Calculated properties

CrB-type CaSi
functional: SevenNet-l3i5 (machine-learned potential)
unit cell volume: 190.4 Å³
number of atoms in the cell: 8

PbTe (P63/mmc, #194)
functional: DFT (PBEsol)
conventional cell volume: 135.8 Å³
number of atoms in the cell: 4

MnS (Fm-3m, #225)
functional: PET-OMat-S (machine-learned potential)
remark: not the ground state
cell volume V (8 atoms): 123.0 Å³

Sc3ZrP4 (C2/m)
functional: r2SCAN meta-GGA
cell volume: 298.4 Å³
number of formula units Z: 2
volume per atom: 18.65 Å³

MgZrCoIn (F-43m, #216)
functional: HSEsol
volume of the unit cell (16 atoms): 261.1 Å³
volume per atom: 16.32 Å³

GaP (I-4m2)
functional: GFN1-xTB (tight binding)
cell volume: 73.25 Å³
number of atoms in the cell: 4
volume per atom: 18.31 Å³

Li2GaScO4 (I-4, #82)
functional: LDA+U
unit-cell volume: 176.8 Å³
number of formula units Z: 2

MoTe15O48 (R-3, #148)
functional: r2SCANh
cell volume (hexagonal axes, Z = 3): 2198 Å³

Zr2N (I41/amd)
functional: r2SCAN meta-GGA
unit cell volume (12 atoms): 196.9 Å³

CsRb3Mn2Sb4 (Amm2, #38)
functional: r2SCAN meta-GGA
unit cell volume: 767.5 Å³
number of formula units Z: 2
volume per atom: 38.38 Å³

alpha-Li3N
functional: rVV10
cell volume V: 44.08 Å³
number of formula units Z: 1

TaMoW2Co8 (P3m1)
functional: PET-OMat-S (machine-learned potential)
unit-cell volume (12 atoms): 146.1 Å³

tetragonal Zn2TiO4
functional: r2SCAN meta-GGA
volume of the unit cell (Z = 4): 303.4 Å³

FrKBr2 (R-3m, #166)
functional: r2SCAN meta-GGA
volume of the unit cell (hexagonal axes): 520.7 Å³
number of formula units Z: 3
volume per atom: 43.39 Å³

CaFeF4 (I4/mcm, #140)
functional: DFT (PBEsol)
volume of the unit cell (24 atoms): 302.5 Å³
volume per atom: 12.60 Å³

La2Y5Hf6N15 (Cm, #8)
functional: r2SCAN meta-GGA
unit cell volume: 771.7 Å³
number of formula units Z: 2

MoTiS4 (P-4m2)
functional: PET-OMat-S (machine-learned potential)
unit cell volume: 108.1 Å³
number of formula units Z: 1

Lu2B4O8(C2O4) (P-1)
functional: r2SCAN meta-GGA
conventional cell volume: 228.0 Å³
number of atoms in the cell: 20

Hf4MnFe3 (P4/mmm, #123)
functional: r2SCAN meta-GGA
volume of the conventional unit cell (8 atoms): 122.6 Å³

ThIn (Pbcm)
functional: r2SCAN meta-GGA
volume of the conventional unit cell (Z = 12): 708.0 Å³
volume per atom: 29.50 Å³

iodargyrite (AgI)
functional: LAK
volume of the conventional unit cell (4 atoms): 153.0 Å³

AgSbSeS2 (Cm, #8)
functional: DFT (PBEsol)
cell volume V (20 atoms): 493.1 Å³

InSn3 (I-42d, #122)
functional: DFT (PBEsol)
unit cell volume: 425.7 Å³
number of atoms in the cell: 16
volume per atom: 26.61 Å³

Fe2InPb (Imm2, #44)
functional: HSE06 hybrid DFT
unit cell volume: 485.9 Å³
number of formula units Z: 6
volume per atom: 20.25 Å³

Ca2Ta2O7 (Fd-3m)
functional: DFT (PBEsol)
volume of the conventional unit cell (Z = 8): 1133 Å³

Cu6MnO8 (R-3m, #166)
functional: MACE-MPA-0 (machine-learned potential)
unit cell volume (hexagonal axes, Z = 3): 455.6 Å³

Tl5VO4 (Pmn21, #31)
functional: PBE+U
volume of the unit cell: 516.4 Å³
number of formula units Z: 2

Zn3As2 (P-3m1)
functional: r2SCAN meta-GGA
cell volume V: 91.51 Å³
number of atoms in the cell: 5
volume per atom: 18.30 Å³

NiRhGe2 (Pmc21, #26)
functional: r2SCAN meta-GGA
unit cell volume (Z = 2): 113.8 Å³

YCo3B2 (P6/mmm, #191)
functional: optB86b-vdW
cell volume: 64.44 Å³
number of formula units Z: 1

RbNbCl6 (C2/m)
functional: PET-OMat-S (machine-learned potential)
conventional cell volume (Z = 2): 517.0 Å³
volume per atom: 32.31 Å³

MnTi7O16 (Pmm2)
functional: r2SCAN meta-GGA
conventional cell volume: 270.0 Å³
number of formula units Z: 1